With derived from HSE06, and from the Bethe-Salpeter equation (on r2SCAN's bands, from G0W0's gap), with any spin-orbit correction, we obtain for Rb2Er(SeO3)F3 (R3m, no. 160) (gap: G0W0) a first bright exciton energy with spin-orbit correction of 6.31 eV. Calculations on HgS (C2, no. 5) with r2SCAN+D3(BJ) yield a highest Γ-point phonon frequency of the simulation cell of 355.1 cm^-1. Calculations on MnNiZn6 (P4/mmm, no. 123) with PBEsol+DMFT yield a largest paramagnetic-state d-shell local moment at long times of 2.704 μB and a largest instantaneous d-shell magnetic moment of 2.994 μB. With r²SCAN, we obtain for TlCoHfS3 (P21/m, no. 11) a distance to the convex hull of 4 meV per atom, an E_coh of 4.79 eV/atom, a density of 6.68 g/cm^3 and a DFT+SOC formation energy of -1.092 eV/atom. With r²SCAN, we obtain for AgCdF6 (P-1, no. 2) a distance to the convex hull of 29 meV per atom, an E_coh of 2.67 eV/atom and a density of 4.93 g/cm^3. With r²SCAN, we obtain for KHgInF6 (P-31c) a ΔEf of -2.5 eV/atom. Calculations on La3MgAlSe7 (P63, no. 173) with r2SCAN+rVV10 (remark: without LO-TO splitting) yield a highest optical phonon frequency at Γ of 389 cm^-1. With r2SCAN + spin-orbit coupling, we obtain for hole carriers in LiBaPO4 (P31c, no. 159) a Seebeck coefficient S at T = 300 K and doping concentration 1e+18 cm⁻³ of 676 μV/K, a Seebeck coefficient S at T = 300 K and doping concentration 1e+19 cm⁻³ of 478 μV/K, a Seebeck coefficient S at T = 300 K and doping concentration 1e+20 cm⁻³ of 288 μV/K and a Seebeck coefficient S at T = 300 K and doping concentration 1e+21 cm⁻³ of 128 μV/K. With r²SCAN, we obtain for Y2ZnO4 (C2/m, no. 12) a high-frequency dielectric constant ε∞ of 3.78, a vibrational part of the static dielectric constant of 12.2, an optical index n of 1.94, a Δn of 0.063, a sub-bandgap reflectance of 0.103 and an electronic part of the polarisability (αel) of 11.3 Å³ per formula unit. With r²SCAN, we obtain for Ba2Ca2Ag3AuBi4 (Cm, no. 8) a calculated band gap of 0.0 eV. Calculations on Fe4Co4N (I4/mmm, no. 139) with GGA-PBEsol yield a calculated band gap of 0.0 eV. Calculations on MgFeRh4Ga2 (P4/mmm) with r2SCAN + spin-orbit coupling yield a spin contribution to the magnetization of 0.48 T.